Computed values

MnCoSb (F-43m) / PBE / unit-cell volume (96 atoms): 1568 Å³
tetragonal KMgSb (P4/nmm) / r2SCANh / unit-cell volume (6 atoms): 191.2 Å³
HfSiO4 (F-43m) / PBEsol / unit-cell volume: 552.6 Å³ / number of formula units Z: 4
La12PuIr5O36 (P-1) / r²SCAN / unit-cell volume: 804.1 Å³ / number of atoms in the cell: 54 / volume per atom: 14.89 Å³